Simulation summary

Crystal & Space group & Case & Method & Remark & Result \\
\hline
Na3BP2 & P2_1/c & Na interstitial, in the growth that favours it most & r2SCAN with HSE06 band edges & further charges may be stable & defect formation energy at the valence band maximum (q = +1) -0.92 eV; defect formation energy at the valence band maximum (q = -1) 4.13 eV \\
B2 NiMn & - & +1.6% uniaxial strain along [110] & PET-OMat-S (machine-learned potential) & - & strain energy 1.265 meV atom⁻¹; uniaxial stress (+ tensile, − compressive) 2.202 GPa \\
RbNiVS3 & P2_1/m & - & r2SCAN meta-GGA & - & EFG V_zz (Rb) -5.53 ×10²¹ V/m²; asymmetry parameter η of the Rb EFG tensor 0.56; Rb quadrupolar coupling constant C_Q (absolute value) 17.9 MHz; max. NQR freq. (Rb) 9.38 MHz; EFG V_zz (Ni) -1.41 ×10²¹ V/m²; asymmetry parameter η of the Ni EFG tensor 0.56 \\
R3m GeTe(11-20) on Ia-3 Y2O3(110) & - & - & r2SCAN+rVV10 & - & work of separation (WoS) 0.79 J m-2; shortest distance across the interface 1.84 angstrom; interfacial dipole 1.96 eV \\